Calculations on electron carriers in Mg2Ti3O8 (No. 186) with r²SCAN+SOC yield an absolute Seebeck coefficient S(T = 300 K) at doping level N = 1e+18 cm⁻³ of -746 μV/K, an absolute Seebeck coefficient S(T = 300 K) at doping level N = 1e+19 cm⁻³ of -548 μV/K, an absolute Seebeck coefficient S(T = 300 K) at doping level N = 1e+20 cm⁻³ of -350 μV/K and an absolute Seebeck coefficient S(T = 300 K) at doping level N = 1e+21 cm⁻³ of -156 μV/K. Calculations on electron carriers in X2-Y2SiO5 with r²SCAN+SOC yield an absolute Seebeck coefficient S(T = 300 K) at doping level N = 1e+18 cm⁻³ of -430 μV/K, an absolute Seebeck coefficient S(T = 300 K) at doping level N = 1e+19 cm⁻³ of -237 μV/K, an absolute Seebeck coefficient S(T = 300 K) at doping level N = 1e+20 cm⁻³ of -82 μV/K and an absolute Seebeck coefficient S(T = 300 K) at doping level N = 1e+21 cm⁻³ of -19 μV/K. With r²SCAN+SOC, we obtain for electron carriers in CaGaGe (No. 194) (remark: The undoped crystal's own electrons and holes change the coefficient by 10 μV/K or more up to 10²¹ per cm³ at 300 K, up to 10²¹ at 600 K and up to 10²¹ at 900 K, and the second set's often at heavier doping and lower temperature too. Those values hang on the overlap, and on giving electrons and holes the same relaxation time. r2SCAN can close a real gap. HSE06 gives these bands no gap) an absolute Seebeck coefficient S(T = 300 K) at doping level N = 1e+20 cm⁻³ of -20 μV/K and an absolute Seebeck coefficient S(T = 300 K) at doping level N = 1e+21 cm⁻³ of -17 μV/K. Calculations on p-type conduction in LaAuSb (No. 194) with r²SCAN+SOC (remark: The undoped crystal's own electrons and holes change the coefficient by 10 μV/K or more up to 10²⁰ per cm³ at 300 K, up to 10²⁰ at 600 K and up to 10²⁰ at 900 K, and the second set's often at heavier doping and lower temperature too. Those values, of which some even have their sign reversed, hang on the overlap, and on giving electrons and holes the same relaxation time. r2SCAN can close a real gap) yield an absolute Seebeck coefficient S(T = 300 K) at doping level N = 1e+21 cm⁻³ of 15 μV/K. Calculations on electron carriers in BaCaAl4O8 (No. 44) with HSE06+SOC yield an absolute Seebeck coefficient S(T = 300 K) at doping level N = 1e+18 cm⁻³ of -378 μV/K, an absolute Seebeck coefficient S(T = 300 K) at doping level N = 1e+19 cm⁻³ of -190 μV/K and an absolute Seebeck coefficient S(T = 300 K) at doping level N = 1e+20 cm⁻³ of -58 μV/K. With HSE06+SOC, we obtain for electron carriers in PbSb2O6 (No. 162) an absolute Seebeck coefficient S(T = 300 K) at doping level N = 1e+18 cm⁻³ of -378 μV/K, an absolute Seebeck coefficient S(T = 300 K) at doping level N = 1e+19 cm⁻³ of -190 μV/K and an absolute Seebeck coefficient S(T = 300 K) at doping level N = 1e+20 cm⁻³ of -58 μV/K. With r²SCAN+SOC, we obtain for p-type conduction in Ag3SbSe4 (No. 121) (remark: The undoped crystal's own electrons and holes change the coefficient by 10 μV/K or more up to 10¹⁹ per cm³ at 300 K, up to 10²⁰ at 600 K and up to 10²⁰ at 900 K, and the second set's often at heavier doping and lower temperature too. Those values, of which some even have their sign reversed, hang on the gap, and on giving electrons and holes the same relaxation time. r2SCAN can close a real gap. HSE06 gives these bands a gap of 0.45 eV) an absolute Seebeck coefficient S(T = 300 K) at doping level N = 1e+18 cm⁻³ of -40 μV/K, an absolute Seebeck coefficient S(T = 300 K) at doping level N = 1e+19 cm⁻³ of 162 μV/K, an absolute Seebeck coefficient S(T = 300 K) at doping level N = 1e+20 cm⁻³ of 170 μV/K and an absolute Seebeck coefficient S(T = 300 K) at doping level N = 1e+21 cm⁻³ of 69 μV/K. With r²SCAN+SOC, we obtain for electron carriers in SrY2GeN4 (No. 63) an absolute Seebeck coefficient S(T = 300 K) at doping level N = 1e+18 cm⁻³ of -410 μV/K, an absolute Seebeck coefficient S(T = 300 K) at doping level N = 1e+19 cm⁻³ of -220 μV/K, an absolute Seebeck coefficient S(T = 300 K) at doping level N = 1e+20 cm⁻³ of -75 μV/K and an absolute Seebeck coefficient S(T = 300 K) at doping level N = 1e+21 cm⁻³ of -27 μV/K. Calculations on p-type conduction in ZrGe2O6 (No. 15) with HSE06+SOC yield an absolute Seebeck coefficient S(T = 300 K) at doping level N = 1e+18 cm⁻³ of 704 μV/K, an absolute Seebeck coefficient S(T = 300 K) at doping level N = 1e+19 cm⁻³ of 506 μV/K, an absolute Seebeck coefficient S(T = 300 K) at doping level N = 1e+20 cm⁻³ of 309 μV/K and an absolute Seebeck coefficient S(T = 300 K) at doping level N = 1e+21 cm⁻³ of 124 μV/K. Calculations on holes in MgS2O6F2 (P-3) with HSE06+SOC (remark: The holes are so heavy that they may hop rather than move in bands, which the calculation assumes) yield an absolute Seebeck coefficient S(T = 300 K) at doping level N = 1e+18 cm⁻³ of 887 μV/K, an absolute Seebeck coefficient S(T = 300 K) at doping level N = 1e+19 cm⁻³ of 688 μV/K, an absolute Seebeck coefficient S(T = 300 K) at doping level N = 1e+20 cm⁻³ of 490 μV/K and an absolute Seebeck coefficient S(T = 300 K) at doping level N = 1e+21 cm⁻³ of 291 μV/K. With r²SCAN+SOC, we obtain for electron carriers in K2GeSe3 (No. 2) an absolute Seebeck coefficient S(T = 300 K) at doping level N = 1e+18 cm⁻³ of -577 μV/K, an absolute Seebeck coefficient S(T = 300 K) at doping level N = 1e+19 cm⁻³ of -379 μV/K, an absolute Seebeck coefficient S(T = 300 K) at doping level N = 1e+20 cm⁻³ of -189 μV/K and an absolute Seebeck coefficient S(T = 300 K) at doping level N = 1e+21 cm⁻³ of -52 μV/K. Calculations on p-type conduction in NdSb (No. 225) with HSE06 yield an absolute Seebeck coefficient S(T = 300 K) at doping level N = 1e+18 cm⁻³ of -3 μV/K, an absolute Seebeck coefficient S(T = 300 K) at doping level N = 1e+19 cm⁻³ of -3 μV/K, an absolute Seebeck coefficient S(T = 300 K) at doping level N = 1e+20 cm⁻³ of -3 μV/K and an absolute Seebeck coefficient S(T = 300 K) at doping level N = 1e+21 cm⁻³ of 7 μV/K. With r²SCAN+SOC, we obtain for electron carriers in Li2ZrF6 (No. 15) (remark: The electrons are so heavy that they may hop rather than move in bands, which the calculation assumes) an absolute Seebeck coefficient S(T = 300 K) at doping level N = 1e+18 cm⁻³ of -783 μV/K, an absolute Seebeck coefficient S(T = 300 K) at doping level N = 1e+19 cm⁻³ of -585 μV/K, an absolute Seebeck coefficient S(T = 300 K) at doping level N = 1e+20 cm⁻³ of -386 μV/K and an absolute Seebeck coefficient S(T = 300 K) at doping level N = 1e+21 cm⁻³ of -187 μV/K. Calculations on p-type conduction in YZnGe (No. 194) with r²SCAN+SOC (remark: The undoped crystal's own electrons and holes change the coefficient by 10 μV/K or more up to 10²¹ per cm³ at 300 K, up to 10²¹ at 600 K and up to 10²¹ at 900 K, and the second set's often at heavier doping and lower temperature too. Those values, of which some even have their sign reversed, hang on the overlap, and on giving electrons and holes the same relaxation time. r2SCAN can close a real gap. HSE06 gives these bands no gap) yield an absolute Seebeck coefficient S(T = 300 K) at doping level N = 1e+20 cm⁻³ of -8 μV/K and an absolute Seebeck coefficient S(T = 300 K) at doping level N = 1e+21 cm⁻³ of -7 μV/K. With r²SCAN+SOC, we obtain for p-type conduction in Li2TeO4 (No. 91) (remark: The holes are so heavy that they may hop rather than move in bands, which the calculation assumes) an absolute Seebeck coefficient S(T = 300 K) at doping level N = 1e+18 cm⁻³ of 751 μV/K, an absolute Seebeck coefficient S(T = 300 K) at doping level N = 1e+19 cm⁻³ of 552 μV/K, an absolute Seebeck coefficient S(T = 300 K) at doping level N = 1e+20 cm⁻³ of 355 μV/K and an absolute Seebeck coefficient S(T = 300 K) at doping level N = 1e+21 cm⁻³ of 164 μV/K. With r²SCAN+SOC, we obtain for electron carriers in YWC2 (No. 62) (remark: The undoped crystal's own electrons and holes change the coefficient by 10 μV/K or more up to 10²¹ per cm³ at 300 K, up to 10²¹ at 600 K and up to 10²¹ at 900 K, and the second set's often at heavier doping and lower temperature too. Those values, of which some even have their sign reversed, hang on the overlap, and on giving electrons and holes the same relaxation time. r2SCAN can close a real gap. HSE06 gives these bands no gap) an absolute Seebeck coefficient S(T = 300 K) at doping level N = 1e+20 cm⁻³ of -1 μV/K and an absolute Seebeck coefficient S(T = 300 K) at doping level N = 1e+21 cm⁻³ of 1 μV/K. Calculations on electron carriers in CaPb3 (No. 221) with HSE06+SOC yield an absolute Seebeck coefficient S(T = 300 K) at doping level N = 1e+18 cm⁻³ of -13 μV/K, an absolute Seebeck coefficient S(T = 300 K) at doping level N = 1e+19 cm⁻³ of -13 μV/K, an absolute Seebeck coefficient S(T = 300 K) at doping level N = 1e+20 cm⁻³ of -14 μV/K and an absolute Seebeck coefficient S(T = 300 K) at doping level N = 1e+21 cm⁻³ of -33 μV/K. Calculations on p-type conduction in Cu2ZnGeTe2S2 (No. 5) with HSE06+SOC yield an absolute Seebeck coefficient S(T = 300 K) at doping level N = 1e+18 cm⁻³ of 467 μV/K, an absolute Seebeck coefficient S(T = 300 K) at doping level N = 1e+19 cm⁻³ of 281 μV/K, an absolute Seebeck coefficient S(T = 300 K) at doping level N = 1e+20 cm⁻³ of 137 μV/K and an absolute Seebeck coefficient S(T = 300 K) at doping level N = 1e+21 cm⁻³ of 54 μV/K. Calculations on electron carriers in KAs4O6Cl (No. 191) with HSE06+SOC yield an absolute Seebeck coefficient S(T = 300 K) at doping level N = 1e+18 cm⁻³ of -570 μV/K, an absolute Seebeck coefficient S(T = 300 K) at doping level N = 1e+19 cm⁻³ of -374 μV/K, an absolute Seebeck coefficient S(T = 300 K) at doping level N = 1e+20 cm⁻³ of -189 μV/K and an absolute Seebeck coefficient S(T = 300 K) at doping level N = 1e+21 cm⁻³ of -71 μV/K. With r²SCAN+SOC, we obtain for electron carriers in CuAlSeS (No. 24) an absolute Seebeck coefficient S(T = 300 K) at doping level N = 1e+18 cm⁻³ of -308 μV/K, an absolute Seebeck coefficient S(T = 300 K) at doping level N = 1e+19 cm⁻³ of -132 μV/K and an absolute Seebeck coefficient S(T = 300 K) at doping level N = 1e+20 cm⁻³ of -55 μV/K. With r²SCAN+SOC, we obtain for electron carriers in Sb8Te9 (No. 166) (remark: The undoped crystal's own electrons and holes change the coefficient by 10 μV/K or more up to 10¹⁹ per cm³ at 300 K, up to 10²⁰ at 600 K and up to 10²⁰ at 900 K, and the second set's often at heavier doping and lower temperature too. Those values, of which some even have their sign reversed, hang on the overlap, and on giving electrons and holes the same relaxation time. r2SCAN can close a real gap. HSE06 gives these bands no gap) an absolute Seebeck coefficient S(T = 300 K) at doping level N = 1e+18 cm⁻³ of 60 μV/K, an absolute Seebeck coefficient S(T = 300 K) at doping level N = 1e+19 cm⁻³ of 30 μV/K, an absolute Seebeck coefficient S(T = 300 K) at doping level N = 1e+20 cm⁻³ of -32 μV/K and an absolute Seebeck coefficient S(T = 300 K) at doping level N = 1e+21 cm⁻³ of -42 μV/K. With HSE06+SOC, we obtain for electron carriers in Ca3Al2As4 (No. 15) an absolute Seebeck coefficient S(T = 300 K) at doping level N = 1e+18 cm⁻³ of -522 μV/K, an absolute Seebeck coefficient S(T = 300 K) at doping level N = 1e+19 cm⁻³ of -325 μV/K, an absolute Seebeck coefficient S(T = 300 K) at doping level N = 1e+20 cm⁻³ of -140 μV/K and an absolute Seebeck coefficient S(T = 300 K) at doping level N = 1e+21 cm⁻³ of -67 μV/K. Calculations on p-type conduction in full-Heusler YPd2Bi with r²SCAN+SOC (remark: The undoped crystal's own electrons and holes change the coefficient by 10 μV/K or more up to 10²¹ per cm³ at 300 K, up to 10²¹ at 600 K and up to 10²¹ at 900 K, and the second set's often at heavier doping and lower temperature too. Those values hang on the overlap, and on giving electrons and holes the same relaxation time. HSE06 gives these bands no gap) yield an absolute Seebeck coefficient S(T = 300 K) at doping level N = 1e+18 cm⁻³ of 4 μV/K, an absolute Seebeck coefficient S(T = 300 K) at doping level N = 1e+19 cm⁻³ of 4 μV/K, an absolute Seebeck coefficient S(T = 300 K) at doping level N = 1e+20 cm⁻³ of 5 μV/K and an absolute Seebeck coefficient S(T = 300 K) at doping level N = 1e+21 cm⁻³ of 14 μV/K. With r²SCAN+SOC, we obtain for p-type conduction in BiRhSe (No. 198) (remark: The undoped crystal's own electrons and holes change the coefficient by 10 μV/K or more up to 10¹⁸ per cm³ at 300 K, up to 10¹⁹ at 600 K and up to 10²⁰ at 900 K, and the second set's often at heavier doping and lower temperature too. Those values hang on the gap, and on giving electrons and holes the same relaxation time. r2SCAN usually makes a gap too narrow. HSE06 gives these bands a gap of 0.54 eV) an absolute Seebeck coefficient S(T = 300 K) at doping level N = 1e+18 cm⁻³ of 518 μV/K, an absolute Seebeck coefficient S(T = 300 K) at doping level N = 1e+19 cm⁻³ of 333 μV/K, an absolute Seebeck coefficient S(T = 300 K) at doping level N = 1e+20 cm⁻³ of 154 μV/K and an absolute Seebeck coefficient S(T = 300 K) at doping level N = 1e+21 cm⁻³ of 51 μV/K.